Q: What does r2SCAN meta-GGA give for Sr2Ir3Rh (space group R-3m)?
A: The unit cell volume (hexagonal axes, 18 atoms) is 341.7 Å³.

Task: estimate the r²SCAN+rVV10 result for Ni2PtBi6 (space group P-31m).
Answer: cell volume (Z = 1) 221.3 Å³

Task: estimate the r2SCAN meta-GGA result for RuPdZnGa (space group F-43m).
Answer: cell volume V (16 atoms) 218.2 Å³

Q: What does r²SCAN+rVV10 give for Ca3La2Ni6 (space group R-3m)?
A: The volume of the conventional unit cell (hexagonal axes, Z = 3) is 768.6 Å³ and the volume per atom is 23.29 Å³.

Q: What does PET-OMat-S (machine-learned potential) give for Ba6CoNi2Ge3 (space group Cm)?
A: The volume of the conventional unit cell (Z = 2) is 861.6 Å³ and the volume per atom is 35.90 Å³.

Q: What does r²SCAN+rVV10 give for orthorhombic CuGeO3?
A: The cell volume is 116.9 Å³ and the number of atoms in the cell is 10.

Task: estimate the r2SCAN meta-GGA result for ScMgSi (space group I4/mmm).
Answer: cell volume V 230.4 Å³ and number of atoms in the cell 12

Task: estimate the r2SCAN meta-GGA result for IrGaSi (space group Aea2).
Answer: unit cell volume (Z = 16) 720.5 Å³

Q: What does DFT (PBEsol) give for Fe3AlB (space group Pm-3m)?
A: The conventional cell volume (Z = 1) is 53.84 Å³.

Q: What does r²SCAN+D3(BJ) give for InAl3Sb2As2 (space group Amm2)?
A: The unit-cell volume is 432.0 Å³ and the number of atoms in the cell is 16.

Q: What does rVV10 give for wurtzite ZnSe (space group P63mc)?
A: The unit-cell volume is 95.41 Å³ and the number of atoms in the cell is 4.

Task: estimate the r2SCAN meta-GGA result for LaCoS (space group F-43m).
Answer: volume of the unit cell (12 atoms) 227.6 Å³